Computed values

- In4AlP2Sb3 (Imm2, #44): r²SCAN volume of the unit cell 598.9 Å³, number of formula units Z 2, volume per atom 29.94 Å³
- kermesite (antimony oxysulfide) (P-1, #2): GGA-PBE unit cell volume (20 atoms) 489.2 Å³
- C9H4IN3S2 (P21/c, #14): HSE06+D3 unit cell volume 1089 Å³, number of atoms in the cell 76
- Pt7FeNi8 (Fmmm, #69): GGA-PBE unit cell volume (Z = 4) 845.4 Å³
- SrSn3 (Pm-3m, #221): r²SCAN unit-cell volume 113.6 Å³, number of atoms in the cell 4
- Ta5In11 (P4mm, #99): GGA-PBEsol unit cell volume (Z = 1) 320.9 Å³
- NaAgC2 (P4/mmm, #123): r²SCAN unit cell volume (Z = 1) 74.08 Å³
- YbRuS3 (Pnma, #62): GGA-PBEsol volume of the unit cell (Z = 4) 344.1 Å³
- Mg2HfSe4 (Cmmm, #65): r2SCAN+rVV10 volume of the unit cell (14 atoms) 321.9 Å³, volume per atom 22.99 Å³
- WNi6Au (P4/mmm, #123): r²SCAN unit-cell volume 95.20 Å³, number of atoms in the cell 8, volume per atom 11.90 Å³
- Li6CoB4O10 (P-1): PBE+U volume of the conventional unit cell (21 atoms) 203.1 Å³, volume per atom 9.670 Å³
- Si19C20 (P31m, #157): r²SCAN unit cell volume (Z = 2) 796.4 Å³
- ThRuC2 (P41, #76): r²SCAN unit-cell volume 233.8 Å³, number of formula units Z 4
- LaNiCu (P-6m2, #187): r²SCAN unit cell volume (Z = 1) 59.49 Å³, volume per atom 19.83 Å³
- MoRh (Pmma, #51): GGA-PBEsol unit cell volume (12 atoms) 171.0 Å³
- GeSnSTe (Cm, #8): GGA-PBEsol volume of the conventional unit cell 400.1 Å³, number of formula units Z 4
- caesium uranate (I4/mmm, #139): r²SCAN volume of the unit cell 290.4 Å³, number of formula units Z 2, volume per atom 20.74 Å³
- HfSiC2 (P3m1, #156): SCAN unit-cell volume 51.81 Å³, number of formula units Z 1, volume per atom 12.95 Å³
- Ti6NiAl (Pm-3): r2SCAN+rVV10 unit cell volume (Z = 1) 124.6 Å³
- InAl3As2Sb2 (Pm, #6): PET-OMAD-S (machine-learned potential) unit-cell volume (8 atoms) 216.8 Å³
- InGaB2Sb4 (Amm2, #38): mBEEF unit cell volume (16 atoms) 390.0 Å³
- KBaSr8Cu9P9 (R3m, #160): r2SCAN+rVV10 volume of the unit cell (hexagonal axes) 1860 Å³, number of atoms in the cell 84, volume per atom 22.14 Å³
- TiHfCO (P4/mmm, #123): GGA-PBE cell volume (4 atoms) 44.01 Å³
- LaGaSbBi (C2221, #20): GGA-PBEsol cell volume V 446.6 Å³, number of formula units Z 4